Calculated properties

| Formula | Space group | Theory | Result |
|---|---|---|---|
| Rb4OsO4 | C2/m | r2SCAN | volumetric mass density 5.11 g/cc; atomization energy per atom 3.91 eV atom⁻¹ |
| AuTe2I | Pmma | r2SCAN+rVV10 | volumetric mass density 7.76 g/cc; formation energy ΔE_cp relative to the most competing phases -23 meV per atom; atomization energy per atom 2.69 eV atom⁻¹; electronic DOS g(E_F) 0.08 per eV per atom |
| Tl6TeO12 | R-3 | r2SCAN | volumetric mass density 9.91 g/cc; formation energy ΔE_cp relative to the most competing phases -26 meV per atom; atomization energy per atom 3.46 eV atom⁻¹ |
| triclinic V₂MoO₈ | P1 | r2SCAN+rVV10 | volumetric mass density 3.81 g/cc; formation energy ΔE_cp relative to the most competing phases 25 meV per atom; atomization energy per atom 5.84 eV atom⁻¹ |